{"compound": "cubic VFeNiAl", "space_group": "F-43m, no. 216", "method": "r²SCAN", "formation energy from the elements [eV atom⁻¹]": -0.33}
{"compound": "Na3BiO3", "space_group": "I-43m", "method": "r²SCAN", "formation energy from the elements [eV atom⁻¹]": -1.56}
{"compound": "orthorhombic Ta2NbSnSe8", "space_group": "Pmm2, no. 25", "method": "r2SCAN+rVV10", "formation energy from the elements [eV atom⁻¹]": -0.69}
{"compound": "trigonal potassium tellurite", "space_group": "P-3, no. 147", "method": "r²SCAN", "formation energy from the elements [eV atom⁻¹]": -1.64}
{"compound": "cubic V3W5", "space_group": "Im-3m, no. 229", "method": "HSE", "remark": "doubtful: it includes the strain energy of another functional's geometry", "formation energy from the elements [eV atom⁻¹]": -0.09}
{"compound": "monoclinic ordered Mg0.25Zn0.75Se0.5Te0.5", "space_group": "Cm, no. 8", "method": "PET-MAD-S 1.6 (machine-learned potential)", "formation energy from the elements [eV atom⁻¹]": -0.81}
{"compound": "Ta4Si3", "space_group": "Cmcm", "method": "r²SCAN", "formation energy from the elements [eV atom⁻¹]": -0.41}
{"compound": "monoclinic RbMn4O8", "space_group": "Cm, no. 8", "method": "r2SCANh", "formation energy from the elements [eV atom⁻¹]": -2.01}
{"compound": "rhombohedral Ag2MgTe2", "space_group": "R-3m, no. 166", "method": "HSE06+D3", "formation energy from the elements [eV atom⁻¹]": -0.47}
{"compound": "trigonal ordered In0.5Ga0.5As", "space_group": "P3m1, no. 156", "method": "OFR2", "formation energy from the elements [eV atom⁻¹]": -0.31}
{"compound": "MgCd7Te16", "space_group": "P-1", "method": "r²SCAN", "formation energy from the elements [eV atom⁻¹]": -0.36}
{"compound": "trigonal Sc3SbBi2", "space_group": "P-3m1, no. 164", "method": "DFT-LDA", "formation energy from the elements [eV atom⁻¹]": -0.86}
{"compound": "CdAuCF6", "space_group": "P21", "system": "no spin", "method": "r2SCAN+rVV10", "formation energy from the elements [eV atom⁻¹]": -1.86}
{"compound": "Zn2HgP6F6", "space_group": "C2/m", "method": "r2SCAN+rVV10", "formation energy from the elements [eV atom⁻¹]": -1.30}
{"compound": "trigonal Ni2Cu4Al9", "space_group": "P-3m1, no. 164", "method": "GGA-PBEsol", "formation energy from the elements [eV atom⁻¹]": -0.35}
{"compound": "cubic HfRh3B", "space_group": "Pm-3m, no. 221", "method": "r²SCAN", "formation energy from the elements [eV atom⁻¹]": -0.82}
{"compound": "hexagonal ordered Hg0.5Zn0.5Te", "space_group": "P6_3mc, no. 186", "method": "PET-OMAD-S (machine-learned potential)", "formation energy from the elements [eV atom⁻¹]": -0.25}
{"compound": "hexagonal ScCo6Ge4", "space_group": "P-6m2, no. 187", "method": "r²SCAN", "formation energy from the elements [eV atom⁻¹]": -0.21}
{"compound": "Be3(SH)2Se2", "space_group": "Fdd2", "method": "r2SCAN+rVV10", "formation energy from the elements [eV atom⁻¹]": -0.72}
{"compound": "cadmoindite (cadmium indium sulfide)", "method": "HSE06+D3", "formation energy from the elements [eV atom⁻¹]": -0.78}
{"compound": "monoclinic Na2TlPuCl8", "space_group": "P2/m, no. 10", "method": "r2SCAN+rVV10", "formation energy from the elements [eV atom⁻¹]": -1.83}
{"compound": "triclinic Ba3YTi2O8", "space_group": "P-1, no. 2", "method": "r2SCAN+U", "formation energy from the elements [eV atom⁻¹]": -3.34}
{"compound": "PdNiSi", "space_group": "P4/nmm", "method": "GGA-PBEsol", "formation energy from the elements [eV atom⁻¹]": -0.73}
{"compound": "orthorhombic ordered BaMgAl2.5Ga0.5", "space_group": "C222, no. 21", "method": "r2SCAN+D3(BJ)-ATM", "formation energy from the elements [eV atom⁻¹]": -0.24}